LiAgAl in P3m1
functional: DFT (r2SCAN)
PDOS(E_F) of silver 4d orbitals per eV per atom of Ag: 0.042
PDOS(E_F) of aluminum 3p orbitals per eV per atom of Al: 0.38

Y3Rh8Zn in R3m
functional: DFT (r2SCAN)
PDOS(E_F) of yttrium 4d orbitals per eV per atom of Y: 0.40
PDOS(E_F) of rhodium 4d orbitals per eV per atom of Rh: 0.75
PDOS(E_F) of zinc 3d orbitals per eV per atom of Zn: 0.004

ZnPtY₂ in P2₁/m, #11
functional: DFT (r2SCAN)
PDOS(E_F) of yttrium 4d orbitals per eV per atom of Y: 1.00
PDOS(E_F) of platinum 5d orbitals per eV per atom of Pt: 0.10
PDOS(E_F) of zinc 3d orbitals per eV per atom of Zn: 0.009

SnAl₂La₂ in Cmcm, #63
functional: DFT (r2SCAN)
PDOS(E_F) of lanthanum 5d orbitals per eV per atom of La: 0.69
PDOS(E_F) of lanthanum 4f orbitals per eV per atom of La: 0.048
PDOS(E_F) of aluminum 3p orbitals per eV per atom of Al: 0.24
PDOS(E_F) of tin 5s orbitals per eV per atom of Sn: 0.005
PDOS(E_F) of tin 5p orbitals per eV per atom of Sn: 0.11

Ca2Ni7ZnAs3 in I-4m2
functional: DFT (r2SCAN)
PDOS(E_F) of calcium 3d orbitals per eV per atom of Ca: 0.17
PDOS(E_F) of nickel 3d orbitals per eV per atom of Ni: 0.73
PDOS(E_F) of zinc 3d orbitals per eV per atom of Zn: 0.008
PDOS(E_F) of arsenic 4s orbitals per eV per atom of As: 0.014
PDOS(E_F) of arsenic 4p orbitals per eV per atom of As: 0.37

PtRhFeMg in F4̄3m, #216
functional: DFT (r2SCAN)
PDOS(E_F) of iron 3d orbitals per eV per atom of Fe: 1.36
PDOS(E_F) of rhodium 4d orbitals per eV per atom of Rh: 0.92
PDOS(E_F) of platinum 5d orbitals per eV per atom of Pt: 0.60

Ni₄YLa₃ in Pmm2, #25
functional: DFT (r2SCAN)
PDOS(E_F) of lanthanum 5d orbitals per eV per atom of La: 0.84
PDOS(E_F) of lanthanum 4f orbitals per eV per atom of La: 0.082
PDOS(E_F) of yttrium 4d orbitals per eV per atom of Y: 0.74
PDOS(E_F) of nickel 3d orbitals per eV per atom of Ni: 0.29

FeNi6Sb in P4/mmm
functional: DFT (r2SCAN)
PDOS(E_F) of iron 3d orbitals per eV per atom of Fe: 0.28
PDOS(E_F) of nickel 3d orbitals per eV per atom of Ni: 0.86
PDOS(E_F) of antimony 5s orbitals per eV per atom of Sb: 0.014
PDOS(E_F) of antimony 5p orbitals per eV per atom of Sb: 0.32